Calculated properties

S5 Se1 Sr6 (C2/m, no. 12), N_{S}, site 4h at 0 0.17 0.5
functional: r2SCAN+rVV10 with HSE06 band edges
zero phonon line (hole capture at charge -1): 1.70 eV
relaxation energy (hole capture at charge -1): 0.72 eV
mean phonon energy (hole capture at charge -1): 21 meV
lower bound on the Huang Rhys factor (hole capture at charge -1): 33.8
classical barrier to nonradiative capture (hole capture at charge -1): 0.33 eV
emission peak if radiative (hole capture at charge -1): 0.98 eV

Au2 Cu1 Ga3 Sn3 Zr3 (P-1, no. 2)
functional: LDA (VWN)
theoretical band gap: 0.00 eV

SiTeCl (C2/m)
functional: r2SCAN+rVV10
quadrupole coupling size (Cl): 39.1 MHz
highest NQR line (Cl): 19.5 MHz

potassium calcium tin oxide K2CaSnO4 (P2/m, no. 10), V_{K}^{0} (site 1 of 2), 32-atom cell, from the pure elements
functional: PET-OMat-S+D3(BJ) (machine-learned potential)
formation energy: 2.91 eV

rhombohedral BiFeO3
functional: HSE06 hybrid DFT
formation energy: -1.42 eV per atom

cadmium tin telluride CdSn4Te5 (I4, no. 79)
functional: DFT (PBEsol)
formation energy: -0.28 eV per atom

MnTi2Te6 (P-3m1)
functional: r2SCAN+rVV10
field gradient Vzz (Mn): -0.38 ×10²¹ V/m²
field gradient's asymmetry (Mn): 0.00
quadrupole coupling size (Mn): 3.00 MHz
highest NQR line (Mn): 0.901 MHz
field gradient Vzz (Ti): -2.63 ×10²¹ V/m²
field gradient's asymmetry (Ti): 0.00

MgRuGa (Pmmm)
functional: SG4
bulk modulus: 109 GPa

Sr-Sn compound Sr3Sn2 (P4_32_12, no. 96)
functional: r2SCAN meta-GGA
electron mass (in the ab plane): 0.50 m_e
electron mass (along c): 0.59 m_e

calcium lanthanum oxide CaLa2O2 (I4/mmm, no. 139)
functional: r2SCAN+rVV10
bulk modulus: 30 GPa

tetragonal YSi2, dilute-limit Hf incorporation
functional: r2SCAN meta-GGA
remark: it replaces Y; with a chemical potential of -1.93 eV for the replaced atom
heat of solution from its element: -0.23 eV

C18H17ClO2S (P-1, no. 2)
functional: r2SCAN+rVV10
electrons per atom (filled shells, S 3p): 2.7
band centre from the valence band top (filled shells, S 3p): -5.38 eV
electrons per atom (filled shells, Cl 3p): 5.1
band centre from the valence band top (filled shells, Cl 3p): -3.84 eV

lanthanum tin bromide La5Sn3Br (P6_3/mcm, no. 193)
functional: r2SCAN meta-GGA
mean on site force constant (La): 66 N/m
mean on site force constant (Sn): 67 N/m
mean on site force constant (Br): 72 N/m

KNaGeO3 (Pna21), at 300 K
functional: r2SCAN meta-GGA
lattice thermal conductivity within one 100 nm grain (a): 1.4 W/(m K)
lattice thermal conductivity within one 100 nm grain (b): 1.2 W/(m K)
lattice thermal conductivity within one 100 nm grain (c): 1.5 W/(m K)

cesium manganese neptunium selenide Cs2MnNp2Se6 (C2/m, no. 12)
functional: r2SCAN+rVV10 shifted to the HSE06 gap
theoretical onset above band gap: 0.03 eV
onset of direct absorption at 10 per μm: 2.00 eV
direct absorption at 589 nm: 2.9 per μm
efficiency of an ideal solar cell 0.5 μm thick by direct absorption: 24.6 %

Ce-Ir-Al compound CeIrAl (Pnma, no. 62)
functional: r2SCAN meta-GGA
plasma frequency: 1.68 eV
rms Fermi velocity: 1.49 ×10⁵ m/s
resistivity times mean free path: 30.6 ×10⁻¹⁶ Ω m²
lowest plasma frequency: 1.35 eV
highest plasma frequency: 1.97 eV
resistivity times mean free path along best axis: 21.0 ×10⁻¹⁶ Ω m²